With PBEsol+DMFT, we obtain for chromium monocarbide (CrC) (#141) (same cell size and shape as CrB) (remark: doubtful: a control may not isolate what it is meant to, or may not be quite as described) a γ of 7.224 mJ/(mol K²).